Ti6PdPb (space group Pm-3, #200) | PET-OMAD-S (machine-learned potential) | unit cell volume (Z = 1): 132.9 Å³
ε-TiH2 (space group I4/mmm, #139) | PBEsol | cell volume V: 41.75 Å³ | number of atoms in the cell: 6
Mn2Ti3N5 (space group Immm, #71) | r2SCAN | unit-cell volume: 189.0 Å³ | number of atoms in the cell: 20 | volume per atom: 9.450 Å³
BaLaMgRuO6 (space group I-4) | r2SCAN+rVV10 | volume of the conventional unit cell (Z = 2): 250.6 Å³
MnNi6 (space group C2/m, #12) | PBEsol | unit cell volume: 148.0 Å³ | number of formula units Z: 2
β-HfNBr (space group R-3m, #166) | MACE-MPA-0+D3(BJ) (machine-learned potential) | unit-cell volume (hexagonal axes, Z = 6): 336.2 Å³
ErCo3P2 (space group Pmmn, #59) | r2SCAN | unit cell volume: 458.3 Å³ | number of atoms in the cell: 36 | volume per atom: 12.73 Å³
BaMg2Cu2Sn2 (space group R-3m) | r2SCAN | cell volume (hexagonal axes): 497.9 Å³ | number of atoms in the cell: 21
Cs2LiTlF6 (space group Fm-3m, #225) | r2SCAN | volume of the unit cell (Z = 4): 673.2 Å³ | volume per atom: 16.83 Å³
BaSrTi2S6 (space group P-6m2, #187) | PBE | cell volume V: 229.8 Å³ | number of formula units Z: 1
Hf2TiWNi2Si6 (space group Cm, #8) | r2SCAN | conventional cell volume: 354.5 Å³ | number of atoms in the cell: 24
Cd2ZnS2Te (space group Imm2, #44) | Stillinger-Weber (force field) | unit cell volume: 310.9 Å³ | number of atoms in the cell: 12
ordered BeGeP0.5As1.5 (space group C2, #5) | PBEsol | unit-cell volume: 304.2 Å³ | number of atoms in the cell: 16
Cu2ZnIn2Se5 (space group Cm) | LDA | cell volume (Z = 2): 465.7 Å³ | volume per atom: 23.29 Å³
MnGa2O4 (space group C2/m, #12) | HSE06 (remark: not the ground state) | cell volume: 150.9 Å³ | number of atoms in the cell: 14
Sr2Cu2HgO2Se2 (space group I4/mmm, #139) | GAM | volume of the conventional unit cell: 371.6 Å³ | number of atoms in the cell: 18